Q: What does HSE06+SOC give for p-type conduction in orthorhombic AuTe₂Cl [Cmcm]?
A: The thermopower S with 1e+19 carriers/cm³ at 900 K is 5 μV/K and the thermopower S with 1e+20 carriers/cm³ at 900 K is 27 μV/K.

Task: estimate the DFT (r2SCAN) result for Zr$_2$Mn$_{12}$P$_7$ [P-6].
Answer: Zr-4d N(E$_F$) per eV per Zr atom 0.41, Mn-3d N(E$_F$) per eV per Mn atom 0.47 and P-3p N(E$_F$) per eV per P atom 0.088

Q: What does DFT (r2SCAN) give for Cu$_2$RhSn [P4/mmm] (remark: metallic, and in good metals electrons carry most of the heat)?
A: The B/G is 2.82, the P-wave velocity V$_P$ is 4.88 km/s, the S-wave velocity V$_S$ is 2.39 km/s, the Debye-averaged speed of sound is 2.69 km/s, the Debye temperature T$_D$ is 330 K and the lower limit of lattice thermal conductivity is 0.91 W/(m K).

Task: estimate the DFT (r2SCAN) result for ScZrIn$_2$ [P4/mmm].
Answer: intensity reflection coefficient at 450 nm 48 %, intensity reflection coefficient at 550 nm 47 %, intensity reflection coefficient at 633 nm 47 % and intensity reflection coefficient at 650 nm 47 %